Formula; Space group; Method; Result
Zn2HfSnW2O12; Pnc2; r2SCANh; "volume of the conventional unit cell 406.8 Å³; number of formula units Z 2; volume per atom 11.30 Å³"
Sr4In3Ga4Al3Ge13; P-43n; DFT (r2SCAN); volume of the conventional unit cell (54 atoms) 1275 Å³